Computed values

formula  method  remark  electron barrier from the first layer into the second [eV]
interface of Mg<sub>0.1875</sub>Zn<sub>0.8125</sub>Se with Ge on a (110) Ge substrate  HSE06 with spin–orbit coupling  this method failed a lab check: barrier for electrons  -0.094
Zn0.875Mg0.125Se0.9375Te0.0625/GaAs0.75P0.125Sb0.125 on Ge(110)  HSE06 with spin–orbit coupling  this method failed a lab check: barrier for electrons  -0.023